DFT results

La2Pd4CuAs3 (P-4m2) was studied in r2SCAN, where its ratio of absorption cross-section to particle volume for a small sphere suspended in water at wavelengths of 400 to 700 nm equals 17 μm²/μm³ and its ratio of absorption cross-section to particle volume for a small sphere suspended in water at wavelengths of 700 to 1350 nm equals 7.7 μm²/μm³.
V2CAs (P63/mmc) was studied in r2SCAN, where its ratio of absorption cross-section to particle volume for a small sphere suspended in water at wavelengths of 400 to 700 nm equals 15 μm²/μm³ and its ratio of absorption cross-section to particle volume for a small sphere suspended in water at wavelengths of 700 to 1350 nm equals 4.5 μm²/μm³.